When La<sub>5</sub>Ge<sub>3</sub>N (#193) is calculated with DFT-r2SCAN, the magnetic moment per formula unit is 0.00 μB.
When Cu5Ni7 (P3m1) is calculated with DFT-PBEsol (remark: another spin order may be lower), the total magnetic moment per formula unit is 2.97 μB.
We ran DFT-PBE on CoNi<sub>2</sub>Cu (#156) (remark: another spin order may be lower) and found that its total magnetic moment is 2.78 μB/formula unit.
When KBa5SiAsO2 (Pmc21) is calculated with r²SCAN+rVV10, the magnetic moment is 0.00 μB per formula unit.